DFT results

defect chalcopyrite zinc gallium telluride (No. 82) | r2SCAN+rVV10 | volume of the unit cell (14 atoms): 421.0 Å³ | volume per atom: 30.07 Å³
Au2AgSb (P-6m2) | GGA-PBEsol | unit cell volume: 84.90 Å³ | number of formula units Z: 1
Co5 Ge1 Mn6 (No. 65) | r²SCAN | unit cell volume: 290.9 Å³ | number of atoms in the cell: 24 | volume per atom: 12.12 Å³
BeZn2S3 (Imm2) | r²SCAN | unit cell volume (12 atoms): 212.6 Å³ | volume per atom: 17.71 Å³
Al4 Nb2 Sc1 (No. 139) | r²SCAN | cell volume (14 atoms): 249.3 Å³
Bi2 Cu1 In1 O6 (No. 10) | r2SCAN+rVV10 | unit cell volume (Z = 1): 134.4 Å³
In6 P1 Sb5 (No. 21) | PET-MAD-S 1.6 (machine-learned potential) | unit cell volume (Z = 2): 797.6 Å³
Tl23AgMg4Cl32 (Cmmm) | HSEsol | cell volume (Z = 2): 3896 Å³